First-principles data

We ran band alignment in G0W0 (on r²SCAN's bands) on the (100) facet of SrGaAsO (Cmcm, orthorhombic) (remark: the crystal distorts in a learned potential) and found that its surface IP (G0W0) is 4.36 eV and its surface EA (G0W0) is 2.84 eV.